DFT results

compound, space group, method, remark, result
monoclinic Cu3Mo2O10, P21/c, r2SCAN shifted to the HSE06 gap, -, principal refractive index at 589 nm (axis inclined 22° to c) 2.19; refractive index at 589 nm for light polarized along b 2.41; real part of the refractive index at 589 nm with the electric field 20° off the a axis 2.51
Ag2HfS3, Cmce, r2SCAN shifted to the HSE06 gap, -, "refractive index along the a axis at 589 nm 3.09; refractive index at 589 nm for light polarized along b 3.34; n (E ∥ c, λ = 589 nm) 3.41"
monoclinic Cl8Ga2Mn, Pc, r2SCAN+U+rVV10 shifted to the HSE06 gap, -, refractive index at 589 nm for light polarized along b 1.76; principal refractive index at 589 nm (axis inclined 38° to c) 1.78; real part of the refractive index at 589 nm with the electric field 41° off the a axis 1.80
Bi2ZnCrO6, Cm, r2SCAN+U shifted to the HSE06 gap, -, principal refractive index at 589 nm (axis inclined 26° to c) 2.44; refractive index at 589 nm for light polarized along b 2.46; real part of the refractive index at 589 nm with the electric field 12° off the a axis 2.60
trigonal Ba3O9Sb2Zn, P-3m1, r2SCAN shifted to the HSE06 gap, -, "ordinary refractive index at 589 nm 2.16; n (E ∥ c, λ = 589 nm) 2.17"
C17H14CuN3S, P-1, r2SCAN+rVV10 shifted to the HSE06 gap, -, principal refractive index at 589 nm (axis inclined 53° to c) 1.86; refractive index at 589 nm for light polarized at 19° to b 2.05; principal refractive index at 589 nm (axis inclined 38° to c) 2.43
triclinic Cs2LiNp3S8, P1, r2SCAN+rVV10 shifted to the HSE06 gap, -, refractive index at 589 nm for light polarized at 27° to b 2.01; n(589 nm) nearly ⊥ ab 2.18; real part of the refractive index at 589 nm with the electric field 4° off the a axis 2.76
Ra3CaU2O9, P-3m1, r2SCAN+U shifted to the HSE06 gap, -, "ordinary refractive index at 589 nm 2.03; n (E ∥ c, λ = 589 nm) 2.04"
triclinic Cd4O14Te4, P-1, r2SCAN shifted to the HSE06 gap, -, principal refractive index at 589 nm (axis inclined 45° to c) 2.06; refractive index at 589 nm for light polarized at 42° to b 2.07; real part of the refractive index at 589 nm with the electric field 7° off the a axis 2.13
orthorhombic As2BaZn2, -, r2SCAN shifted to the HSE06 gap, -, "refractive index along the a axis at 589 nm 4.21; refractive index at 589 nm for light polarized along b 3.91; n (E ∥ c, λ = 589 nm) 4.39"
triclinic Cl8MnNa2Tl, P-1, r2SCAN+U+rVV10 shifted to the HSE06 gap, -, refractive index at 589 nm for light polarized at 45° to b 1.82; principal refractive index at 589 nm (axis inclined 43° to c) 2.05; real part of the refractive index at 589 nm with the electric field 39° off the a axis 2.11
tetragonal PbPd5Sb, P4/mmm, LDA, doubtful, index of refraction at 589 nm 2.484